NaSb3F10 (P6_3, #173) was studied in r2SCAN, where its unit cell volume (28 atoms) equals 447.4 Å³.
YP (Fm-3m, #225) was studied in PBEsol, where its unit cell volume equals 175.9 Å³, its number of atoms in the cell equals 8 and its volume per atom equals 21.99 Å³.